Computed values

compound, space group, method, L*, a* value, yellowness (b*), C*_ab
Sb2Se, C2/m, r²SCAN+rVV10, 88, 0.00, -3, 3
Pt2AgSn, P4/mmm, r²SCAN, 77, 3, 2, 4
Ca2AgIn5, I4/mmm, r²SCAN, 93, -1, 1, 1
EuAs2O6, P-31m, r²SCAN, 33, -2, -8, 8
CaRuO3, Pnma, r²SCAN, 55, -4, -10, 11
GdCo2B2C, I4/mmm, r²SCAN, 80, -1, 1, 2
Ta2Nb5Mo4, C2/m, r²SCAN, 81, 1, 2, 2
Sr2RhPd3Ge4, P-4m2, r²SCAN, 82, 0.00, 12, 12
Ti5Ru4Pd, P4/mmm, r²SCAN, 79, 1, -3, 3
Ba2AuSb3, Fmmm, r²SCAN+rVV10, 73, 1, 1, 1
Ca2Cu2Al, Immm, r²SCAN, 88, 0.00, 6, 6
MnCr2AsO8, Cmmm, r²SCAN+U, 53, -3, -6, 7
Sc5SbTe5, C2/m, r²SCAN+rVV10, 66, -3, -3, 4
W4Mo, I4/m, r²SCAN, 80, -2, 3, 3
MgIn2Ga3, C2/c, r²SCAN, 95, 0.00, -1, 1
Au2ZnSb, R-3m, r²SCAN, 91, 0.00, 1, 1
BaFeC, P4/nmm, r²SCAN+rVV10, 73, -1, 15, 15
KV4O10, Cmcm, r²SCAN+U, 47, -5, -2, 5
La2FeRu3, R-3m, r²SCAN, 82, 3, 4, 5
La3As2Se, P-3m1, r²SCAN+rVV10, 62, -3, 1, 3
SrNiIn3, I4mm, r²SCAN, 77, 7, -6, 9
Pd5InAs, P4/mmm, r²SCAN, 85, -3, 6, 6
Sc2Ti4Si3N3, C2/c, r²SCAN, 76, -1, 5, 5
Y4ZnSe3, Pm-3m, r²SCAN, 61, 13, -2, 13
AuSb, P6_3/mmc, r²SCAN, 86, -1, 5, 5
La4NiZn, F-43m, r²SCAN, 85, -1, 6, 6
TiIn2, Cmmm, r²SCAN, 77, 2, 1, 2
Y2Cu7Zn3, P2/m, r²SCAN, 86, 2, 21, 21
YHfNi2As2, P6_3/mmc, r²SCAN, 71, 1, 0.00, 1
TaS3, C2/m, r²SCAN+rVV10, 62, -1, -5, 5
PdSbAs, P2_13, r²SCAN, 82, 1, 0.00, 1
MgIrGe, P-62m, r²SCAN, 80, -5, 8, 10